Calculated properties

As1 Se1 Y2 (space group No. 166) by r²SCAN → cell volume V (hexagonal axes) 292.3 Å³, number of formula units Z 3
potassium copper scandium sulfide (KCuScS3) (space group No. 11) by r²SCAN → volume of the unit cell (12 atoms) 272.3 Å³
Al4 As7 Ga4 Sb1 (space group No. 6) by GFN1-xTB (tight binding) → conventional cell volume (16 atoms) 375.1 Å³
indium gallium aluminum nitride (InGaAlN3) (space group No. 156) by GGA-PBEsol → unit cell volume 74.26 Å³, number of atoms in the cell 6
Al4 As1 B2 N5 (space group No. 156) by optPBE-vdW → cell volume 132.5 Å³, number of formula units Z 1
Ag-In-Sn compound AgInSn2 (space group No. 123) by AM05 → cell volume (4 atoms) 94.14 Å³
K1 O3 P1 (space group No. 62) by r²SCAN → cell volume V (20 atoms) 322.8 Å³
Mo-Rh compound Mo3Rh (space group No. 71) by r²SCAN+SOC → unit cell volume 122.0 Å³, number of atoms in the cell 8, volume per atom 15.25 Å³